Computed values

At the DFT-PBE level, orthorhombic ZrHf2TaSi8 (C222) shows a volume of the conventional unit cell (24 atoms) of 380.9 Å³.
According to DFT (LDA), rhombohedral BaCaPt3O8 (R3m) has a cell volume V (hexagonal axes, 39 atoms) of 543.8 Å³.
According to SevenNet-l3i5 (machine-learned potential), monoclinic KRb3Ta4O12 (Cm) has a unit cell volume of 682.2 Å³ and a number of formula units Z of 2.
At the HSEsol level, Rh3Mg2Ga (P4/mmm) shows a volume of the conventional unit cell of 83.11 Å³, a number of atoms in the cell of 6 and a volume per atom of 13.85 Å³.
At the PET-OMAD-S+D3(BJ) (machine-learned potential) level, ε-GaSe shows a unit cell volume (8 atoms) of 182.9 Å³ and a volume per atom of 22.86 Å³.
At the DFT-PBEsol level, monoclinic In3Ga2N2Sb3 (C2) shows a unit-cell volume of 461.8 Å³ and a number of formula units Z of 2.
According to DFT-PBE, rhombohedral ordered MoS1.75Se0.25 (R3m) has a unit cell volume (hexagonal axes) of 678.3 Å³ and a number of atoms in the cell of 36.
At the DFT-PBEsol level, hexagonal Ta2HfB6 (P6/mmm) shows a volume of the unit cell of 83.05 Å³ and a number of formula units Z of 1.
According to SevenNet-0+D3(BJ) (machine-learned potential), rhombohedral BaAl2ZrO6 (R32) has a volume of the conventional unit cell (hexagonal axes, 30 atoms) of 326.9 Å³.
At the PET-OMAD-S (machine-learned potential) level, HfTiSi4 (Amm2) shows a unit cell volume of 178.9 Å³, a number of formula units Z of 2 and a volume per atom of 14.91 Å³.
At the r2SCAN+U level, CsBiCoO4 (P63) shows a volume of the unit cell of 294.8 Å³, a number of atoms in the cell of 14 and a volume per atom of 21.06 Å³.
According to r2SCAN+rVV10, monoclinic Fe4VSe5 (P2_1/c) has a volume of the unit cell of 836.4 Å³, a number of atoms in the cell of 40 and a volume per atom of 20.91 Å³.
According to EAM (force field), TiWAl2 (I4/mmm) has a cell volume V (8 atoms) of 138.4 Å³.
At the DFT (r2SCAN) level, hexagonal CdCN2 (P6_3/mmc) shows a cell volume V of 106.5 Å³, a number of formula units Z of 2 and a volume per atom of 13.31 Å³.
According to optB88-vdW, trigonal SnNbS2Se2 (P3m1) has a cell volume of 138.0 Å³ and a number of atoms in the cell of 6.
At the DFT (r2SCAN) level, trigonal RaAl2Ge2 (P-3m1) shows a unit cell volume of 129.3 Å³ and a number of atoms in the cell of 5.
According to DFT (r2SCAN), RbCuCl3 (I4/mcm) has a unit cell volume (Z = 4) of 491.0 Å³ and a volume per atom of 24.55 Å³.
At the DFT (LDA) level, zinc-blende CdTe (F-43m) shows a volume of the conventional unit cell of 265.0 Å³ and a number of atoms in the cell of 8.
At the DFT (r2SCAN) level, orthorhombic Ba6Au3F (Cmc2_1) shows a cell volume of 1589 Å³, a number of atoms in the cell of 40 and a volume per atom of 39.72 Å³.
At the PET-OMAD-S (machine-learned potential) level, monoclinic Y2Rh2Zn (C2/c) shows a unit cell volume (Z = 4) of 386.6 Å³.
At the DFT (r2SCAN) level, RbLa2CuS4 (Cmcm) shows a conventional cell volume (Z = 4) of 849.0 Å³ and a volume per atom of 26.53 Å³.
According to DFT (r2SCAN), tetragonal Sr2GeO4 (I4/mmm) has a unit-cell volume (14 atoms) of 181.6 Å³ and a volume per atom of 12.97 Å³.
According to DFT-PBE, cubic Co2Si (Fm-3m) has a volume of the unit cell (12 atoms) of 147.7 Å³.
At the PET-OMAD-S (machine-learned potential) level, rhombohedral MgCdSSe (R3m) shows a cell volume (hexagonal axes) of 239.6 Å³ and a number of formula units Z of 3.
According to DFT-PBEsol, LaAlSe2 (Pmc21) has a cell volume of 191.0 Å³, a number of atoms in the cell of 8 and a volume per atom of 23.88 Å³.
At the DFT-PBEsol level, orthorhombic Cu2MgSiS4 (Pmn2_1) shows a cell volume V (Z = 2) of 292.6 Å³ and a volume per atom of 18.29 Å³.
At the DFT-PBEsol level, orthorhombic Tl2Ni3Se4 (Fmmm) (remark: doubtful: it relaxed to a cell whose proportions differ from the given one's by over 8%) shows a conventional cell volume of 754.8 Å³ and a number of atoms in the cell of 36.
According to DFT (r2SCAN), tetragonal Hf4MnPd (P4/mmm) has a unit cell volume of 117.5 Å³ and a number of formula units Z of 1.
According to DFT (r2SCAN), orthorhombic MoAlGe (F222) has a unit cell volume (Z = 8) of 360.0 Å³.
According to r2SCAN+rVV10, cubic Sc3InO (Pm-3m) has a conventional cell volume (5 atoms) of 86.35 Å³.
According to DFT (r2SCAN), RuPSe (P21/c) has a volume of the unit cell (12 atoms) of 196.9 Å³.
According to DFT (r2SCAN), CsO3Cl (R3m) has a unit cell volume (hexagonal axes, 15 atoms) of 291.3 Å³ and a volume per atom of 19.42 Å³.